As1 O4 V1 (space group Pnna); HSE06; calculated least direct gap 2.87 eV; calculated band gap with spin-orbit coupling 2.55 eV
As1 Lu1 P4 (space group P2<sub>1</sub>/m); HSE06; calculated least direct gap 1.14 eV; calculated band gap with spin-orbit coupling 0.77 eV